Simulation summary

| crystal | symmetry | measured | theory | result |
|---|---|---|---|---|
| tetragonal YNi<sub>4</sub>Rh<sub>2</sub> | I4/mmm, tetragonal | - | DFT-r2SCAN | distance to the convex hull 94 meV/atom; crystal binding energy relative to isolated atoms 5.04 eV per atom; N(E<sub>F</sub>) 0.79 per eV per atom; unrenormalized Sommerfeld coefficient γ<sub>0</sub> 13.09 mJ/(mol K²); density ρ 9.18 g/cm³ |
| rock-salt TiN | Fm-3m | heat capacity 39 J/(mol K) (298 K) | r²SCAN, harmonic, at constant volume | lattice specific heat at 298 K in the harmonic approximation (r2SCAN) 36.6 J/(mol K) |
| trigonal LaMg<sub>2</sub>N<sub>2</sub> | P-3m1, trigonal | - | DFT-r2SCAN | distance to the convex hull 149 meV/atom; crystal binding energy relative to isolated atoms 4.31 eV per atom; N(E<sub>F</sub>) 0.26 per eV per atom; unrenormalized Sommerfeld coefficient γ<sub>0</sub> 3.05 mJ/(mol K²); density ρ 5.02 g/cm³ |
| tetragonal WFe<sub>2</sub>Ir | P4/mmm, tetragonal | - | DFT-r2SCAN | distance to the convex hull 144 meV/atom; crystal binding energy relative to isolated atoms 6.12 eV per atom; N(E<sub>F</sub>) 0.56 per eV per atom; unrenormalized Sommerfeld coefficient γ<sub>0</sub> 5.28 mJ/(mol K²); density ρ 15.39 g/cm³; formation energy E<sub>f</sub> calculated with spin–orbit coupling (SOC) -0.019 eV per atom |